CrPb2 (space group P6222) by DFT (r2SCAN) => volume of the unit cell (Z = 3) 234.0 Å³
TlSiO3 (space group P-31m) by MS-PBEl => volume of the conventional unit cell (10 atoms) 149.6 Å³
Ga2SiTe (space group P-3m1) by r2SCAN+rVV10 => conventional cell volume (Z = 2) 208.8 Å³, volume per atom 26.10 Å³
SnGeF4 (space group P2/c) by optB86b-vdW => unit cell volume 201.6 Å³, number of formula units Z 2